First-principles data

* NbAu₂ (P6/mmm, #191): PBEsol with spin–orbit coupling median phonon energy weighted by contribution to the resistivity at 77 K 18 meV
* ZrAuGa (P-6m2): r²SCAN median phonon energy weighted by contribution to the resistivity at 77 K 12 meV
* AlB2-type tantalum diboride: PBEsol with spin–orbit coupling median phonon energy weighted by contribution to the resistivity at 77 K 15 meV